Calculated properties

Formula	Space group	System	Method	Remark	Result
triclinic Hf8CN5	P1	O_N center (site 4 of 5), 1-in-10 replacement	SevenNet-0 (machine-learned potential)	-	substitution energy -1.50 eV
cubic RuCd2H6	Fm-3m	-	r2SCAN	-	energy above hull 8 meV/atom; cohesive energy 2.51 eV/atom; density 6.78 g/cm³
HfZrO4	Cmmm	Hf 4f core level, reference: hafnium, in space group 194	r2SCAN	-	binding energy from the valence band top 14.37 eV; binding energy shift 0.17 eV; initial state part of the shift -1.82 eV; screening part of the shift 1.99 eV
orthorhombic CaGa2S4	Fddd	Mg_Ga center, 32h site at (0.09, 0.3, 0.25)	r²SCAN with HSE06 band edges	further charges may be stable	transition level above valence band (0/-1) 0.65 eV; transition level below conduction band (0/-1) 3.30 eV
(113) tetragonal ScCoGa5 surface	P4/mmm	non-spin-polarized	r2SCAN	-	surface energy 1.28 J/m2
monoclinic CdZn3Se4	Pm	lattice parameters set to MgZn3Se4 values	PBEsol	without LO-TO splitting	highest zone-center phonon frequency 233 cm-1
monoclinic FeVCl6	C2/c	-	r²SCAN+U+rVV10 shifted to the HSE06 gap	-	calculated onset above band gap 0.07 eV; onset of direct absorption at 10 per μm 2.84 eV; direct absorption at 589 nm 0.00 per μm; efficiency of an ideal solar cell 0.5 μm thick by direct absorption 10.5 %
cubic YScCuGa	F-43m	-	r2SCAN	-	permittivity at 633 nm (ε1) -0.58; permittivity at 633 nm (ε2) 16